First-principles data

cubic LiPtIn2 (Fm-3m) by PBEsol → bulk modulus 99 GPa
Tl5Hg2I4Br5 (I4/mcm) by r2SCAN+rVV10 → bulk modulus 21 GPa
B11 ZrAg by r2SCAN → bulk modulus 115 GPa
Pd5BiSe2 (I4/mmm) by r2SCAN+rVV10 → bulk modulus 49 GPa
rhombohedral Hg2Zn3S5 (R3m) by PBEsol → bulk modulus 69 GPa
hexagonal SrGa2P2 (P6_3/mmc) by PET-OMat-S (machine-learned potential) → bulk modulus 60 GPa
trigonal Ti8Al2C3N3 (P-3m1) by PET-OMat-S (machine-learned potential) → bulk modulus 178 GPa
rhombohedral Sc2ZnGeO6 (R3) by PBEsol → bulk modulus 152 GPa